Computed values

Within r²SCAN, CeCuIn (P6̄2m) is found to have an energy above hull (E_hull) of 0.0 meV/atom, an atomization energy per atom of 3.83 eV atom⁻¹, a density of states at the Fermi level of 0.74 per eV per atom, an unenhanced Sommerfeld coefficient γ of 5.22 mJ/(mol K²) and a calculated density of 7.78 g/cm^3.

Ba₇Bi₃O₂ (I4/mmm) was studied in r²SCAN+rVV10, where its energy above hull (E_hull) equals 17 meV/atom, its atomization energy per atom equals 4.14 eV atom⁻¹, its density of states at the Fermi level equals 0.38 per eV per atom, its unenhanced Sommerfeld coefficient γ equals 10.7 mJ/(mol K²), its calculated density equals 6.44 g/cm^3 and its formation energy per atom including spin-orbit coupling equals -1.719 eV atom⁻¹.